Calculated properties

## MgCoSnO₄ (Imma)
r2SCAN+U results
paramagnetic Curie temperature θ_p: -21 K

## cesium platinide (P3̄m1), (011̄2) face
DFT (r2SCAN) results
remark: perhaps lowered by a distortion
γ_surf: 0.1 J m⁻²